Task: estimate the r²SCAN result for CaRhIr2Ga4 (R-3m).
Answer: unscreened intraband plasma energy 3.53 eV, lowest bare plasma energy over all polarisations 1.73 eV, lowest plasmon energy 17.69 eV, solar absorptance α_s (opaque) 46 %, daylight transmission at 10 nm thickness 23 % and hyperbolic spectral bandwidth Δ(ħω) 0.00 eV

Q: What does r²SCAN give for BaAuZn (P63/mmc)?
A: The unscreened intraband plasma energy is 4.86 eV, the lowest bare plasma energy over all polarisations is 4.23 eV, the lowest plasmon energy is 3.85 eV, the width of the transparent window on the high-energy side of the plasmon is 0.00 eV, the localized surface plasmon resonance quality factor −ε_1/ε_2 at 633 nm is 0.56 and the solar absorptance α_s (opaque) is 35 %.

Q: What does r²SCAN give for Ag5Au6 (#12)?
A: The unscreened intraband plasma energy is 6.80 eV, the lowest bare plasma energy over all polarisations is 6.07 eV, the localized surface plasmon resonance quality factor −ε_1/ε_2 at 633 nm is 3.0, the solar absorptance α_s (opaque) is 21 %, the daylight transmission at 10 nm thickness is 52 % and the hyperbolic spectral bandwidth Δ(ħω) is 0.00 eV.

Task: estimate the r²SCAN+rVV10 result for Cu2ScTe3 (#11).
Answer: unscreened intraband plasma energy 2.49 eV, lowest bare plasma energy over all polarisations 1.38 eV, lowest plasmon energy 16.04 eV, solar absorptance α_s (opaque) 67 %, daylight transmission at 10 nm thickness 53 % and hyperbolic spectral bandwidth Δ(ħω) 0.03 eV

Q: What does r²SCAN give for AuZn6Ga12 (#148)?
A: The unscreened intraband plasma energy is 5.28 eV, the lowest bare plasma energy over all polarisations is 5.12 eV, the lowest plasmon energy is 13.54 eV, the localized surface plasmon resonance quality factor −ε_1/ε_2 at 633 nm is 0.98, the solar absorptance α_s (opaque) is 19 % and the daylight transmission at 10 nm thickness is 11 %.

Task: estimate the r²SCAN result for HfAu6Zn6 (#191).
Answer: unscreened intraband plasma energy 4.00 eV, lowest bare plasma energy over all polarisations 3.48 eV, lowest plasmon energy 11.78 eV, localized surface plasmon resonance quality factor −ε_1/ε_2 at 633 nm 0.17, solar absorptance α_s (opaque) 34 % and daylight transmission at 10 nm thickness 17 %

Task: estimate the r²SCAN result for Ag6ZnGa5 (#12).
Answer: unscreened intraband plasma energy 7.93 eV, lowest bare plasma energy over all polarisations 7.13 eV, lowest plasmon energy 10.02 eV, localized surface plasmon resonance quality factor −ε_1/ε_2 at 633 nm 1.4, solar absorptance α_s (opaque) 17 % and daylight transmission at 10 nm thickness 21 %

Q: What does r²SCAN give for BaSrZn2Si2 (#164)?
A: The unscreened intraband plasma energy is 2.04 eV, the lowest bare plasma energy over all polarisations is 1.03 eV, the lowest plasmon energy is 11.25 eV, the solar absorptance α_s (opaque) is 58 %, the daylight transmission at 10 nm thickness is 34 % and the hyperbolic spectral bandwidth Δ(ħω) is 0.00 eV.

Q: What does r²SCAN give for SrPtZn2Ge (#44)?
A: The unscreened intraband plasma energy is 5.25 eV, the lowest bare plasma energy over all polarisations is 4.90 eV, the lowest plasmon energy is 12.77 eV, the localized surface plasmon resonance quality factor −ε_1/ε_2 at 633 nm is 0.58, the solar absorptance α_s (opaque) is 39 % and the daylight transmission at 10 nm thickness is 37 %.

Q: What does r²SCAN give for V5P2N (#55)?
A: The unscreened intraband plasma energy is 1.91 eV, the lowest bare plasma energy over all polarisations is 1.55 eV, the lowest plasmon energy is 21.29 eV, the localized surface plasmon resonance quality factor −ε_1/ε_2 at 633 nm is 0.07, the solar absorptance α_s (opaque) is 37 % and the daylight transmission at 10 nm thickness is 17 %.

Q: What does r²SCAN give for BaCu3P3 (#223)?
A: The unscreened intraband plasma energy is 3.91 eV, the lowest plasmon energy is 2.63 eV, the width of the transparent window on the high-energy side of the plasmon is 0.00 eV, the localized surface plasmon resonance quality factor −ε_1/ε_2 at 633 nm is 1.4, the solar absorptance α_s (opaque) is 40 % and the daylight transmission at 10 nm thickness is 57 %.

Q: What does r²SCAN give for BaPdPtAu3 (#187)?
A: The unscreened intraband plasma energy is 4.69 eV, the lowest bare plasma energy over all polarisations is 4.50 eV, the lowest plasmon energy is 22.72 eV, the localized surface plasmon resonance quality factor −ε_1/ε_2 at 633 nm is 0.22, the solar absorptance α_s (opaque) is 44 % and the daylight transmission at 10 nm thickness is 31 %.

Task: estimate the r²SCAN result for WPd4Cu (#47).
Answer: unscreened intraband plasma energy 5.30 eV, lowest bare plasma energy over all polarisations 4.27 eV, lowest plasmon energy 9.36 eV, localized surface plasmon resonance quality factor −ε_1/ε_2 at 633 nm 0.14, solar absorptance α_s (opaque) 33 % and daylight transmission at 10 nm thickness 14 %

Task: estimate the r²SCAN result for LaNiGe2 (#63).
Answer: unscreened intraband plasma energy 4.26 eV, lowest bare plasma energy over all polarisations 3.30 eV, lowest plasmon energy 15.01 eV, solar absorptance α_s (opaque) 47 %, daylight transmission at 10 nm thickness 29 % and hyperbolic spectral bandwidth Δ(ħω) 0.00 eV

Q: What does r²SCAN give for La2ZnSn2 (#12)?
A: The unscreened intraband plasma energy is 1.55 eV, the lowest bare plasma energy over all polarisations is 1.36 eV, the lowest plasmon energy is 12.85 eV, the solar absorptance α_s (opaque) is 49 %, the daylight transmission at 10 nm thickness is 22 % and the hyperbolic spectral bandwidth Δ(ħω) is 0.00 eV.

Q: What does r²SCAN give for Ca2AuSn (P4/mmm)?
A: The unscreened intraband plasma energy is 5.73 eV, the lowest bare plasma energy over all polarisations is 3.49 eV, the lowest plasmon energy is 11.81 eV, the localized surface plasmon resonance quality factor −ε_1/ε_2 at 633 nm is 0.46, the solar absorptance α_s (opaque) is 33 % and the daylight transmission at 10 nm thickness is 37 %.

Q: What does r²SCAN give for Hf2ZrIr (#63)?
A: The unscreened intraband plasma energy is 3.55 eV, the lowest bare plasma energy over all polarisations is 2.41 eV, the lowest plasmon energy is 16.00 eV, the localized surface plasmon resonance quality factor −ε_1/ε_2 at 633 nm is 0.03, the solar absorptance α_s (opaque) is 41 % and the daylight transmission at 10 nm thickness is 23 %.

Q: What does r²SCAN give for MgAu2Al (#123)?
A: The unscreened intraband plasma energy is 8.17 eV, the lowest bare plasma energy over all polarisations is 7.21 eV, the lowest plasmon energy is 15.13 eV, the localized surface plasmon resonance quality factor −ε_1/ε_2 at 633 nm is 1.5, the solar absorptance α_s (opaque) is 18 % and the daylight transmission at 10 nm thickness is 18 %.

Q: What does r²SCAN give for HfZn5 (#65)?
A: The unscreened intraband plasma energy is 5.84 eV, the lowest bare plasma energy over all polarisations is 5.47 eV, the lowest plasmon energy is 14.01 eV, the localized surface plasmon resonance quality factor −ε_1/ε_2 at 633 nm is 0.20, the solar absorptance α_s (opaque) is 39 % and the daylight transmission at 10 nm thickness is 26 %.

Q: What does r²SCAN give for Pd7Ga2Sn (#139)?
A: The unscreened intraband plasma energy is 4.24 eV, the lowest bare plasma energy over all polarisations is 3.96 eV, the localized surface plasmon resonance quality factor −ε_1/ε_2 at 633 nm is 0.31, the solar absorptance α_s (opaque) is 36 %, the daylight transmission at 10 nm thickness is 25 % and the hyperbolic spectral bandwidth Δ(ħω) is 0.00 eV.

Q: What does r²SCAN give for Y5IrAu4 (P4/mmm)?
A: The unscreened intraband plasma energy is 4.98 eV, the lowest bare plasma energy over all polarisations is 4.21 eV, the lowest plasmon energy is 11.43 eV, the localized surface plasmon resonance quality factor −ε_1/ε_2 at 633 nm is 0.44, the solar absorptance α_s (opaque) is 38 % and the daylight transmission at 10 nm thickness is 52 %.

Q: What does r²SCAN give for Cu5Al (#65)?
A: The unscreened intraband plasma energy is 8.36 eV, the lowest bare plasma energy over all polarisations is 7.98 eV, the lowest plasmon energy is 11.85 eV, the localized surface plasmon resonance quality factor −ε_1/ε_2 at 633 nm is 3.7, the solar absorptance α_s (opaque) is 19 % and the daylight transmission at 10 nm thickness is 51 %.

Task: estimate the r²SCAN result for LaAsS (#139).
Answer: unscreened intraband plasma energy 4.89 eV, lowest bare plasma energy over all polarisations 0.25 eV, lowest plasmon energy 15.92 eV, localized surface plasmon resonance quality factor −ε_1/ε_2 at 633 nm 0.08 and solar absorptance α_s (opaque) 47 %

Task: estimate the r²SCAN+rVV10 result for Sr2PtP (#11).
Answer: unscreened intraband plasma energy 2.36 eV, lowest bare plasma energy over all polarisations 1.41 eV, lowest plasmon energy 12.38 eV, solar absorptance α_s (opaque) 63 %, daylight transmission at 10 nm thickness 34 % and hyperbolic spectral bandwidth Δ(ħω) 0.00 eV